Computed values

[r2SCAN+SOC] GaAuZr (11-20) surface (P63mc), 6.5 Å thick layer: density of states within about 0.2 eV of the Fermi energy = 0.898 states/eV per atom
[DFT (LDA)] Rh2SrSiAs (I4mm): density of states within about 0.2 eV of the Fermi energy = 0.538 states/eV per atom
[hybrid DFT (HSE06)] ZnCaGeH (P4/nmm): density of states within about 0.2 eV of the Fermi energy = 0.253 states/eV per atom
[DFT-PBEsol] Al2SnN (P63/mmc): density of states within about 0.2 eV of the Fermi energy = 0.299 states/eV per atom
[DFT (r2SCAN)] SrRh2As2 (P21/c), (001) surface, 8.4 Å film: density of states within about 0.2 eV of the Fermi energy = 0.274 states/eV per atom
[PBEsol+SOC] In3CuAu3Pd2 (P-62m), 5 GPa: density of states within about 0.2 eV of the Fermi energy = 0.316 states/eV per atom
[DFT (r2SCAN)] Ga6RhSr2, (10-10) film, around 10 Å in thickness, indices relative to the ordered structure's axes, outermost Ga exchanged for Sn: density of states within about 0.2 eV of the Fermi energy = 0.369 states/eV per atom
[DFT (r2SCAN)] CrScC2 (P4/nmm): density of states within about 0.2 eV of the Fermi energy = 0.465 states/eV per atom, Hill shear modulus = 95.87 GPa, isotropic Young's modulus in the Voigt–Reuss–Hill (VRH) scheme = 249.3 GPa, C11 = 303.8 GPa, C12 = 210.3 GPa, C13 = 90.03 GPa
[DFT-PBEsol] TiCu (Pm-3m), with the lattice vectors of CuZr: density of states within about 0.2 eV of the Fermi energy = 0.877 states/eV per atom, ⟨v_F⟩ = 2.761 10⁵ m/s, electron spin polarization in an energy window around E_F = 1.54 %, maximum local spin moment = 0.552 μB
[DFT (r2SCAN)] AuBaAs (P-6m2): density of states within about 0.2 eV of the Fermi energy = 0.088 states/eV per atom
[DFT (r2SCAN)] CaPtGeSi2 (I4mm): density of states within about 0.2 eV of the Fermi energy = 0.263 states/eV per atom, isotropically averaged Drude plasma energy = 4.484 eV, ħω_p,ab = 4.708 eV, bare c-axis plasma frequency ω_p,c = 3.998 eV, direction-averaged ρλ = 18.95 10⁻¹⁶ Ω m², ρλ perpendicular to the c-axis = 18.05 10⁻¹⁶ Ω m²
[MS2] InAg3 (I4/mmm), [001] axis strained uniaxially by -1.6%: density of states within about 0.2 eV of the Fermi energy = 0.278 states/eV per atom, ⟨v_F⟩ = 13.34 10⁵ m/s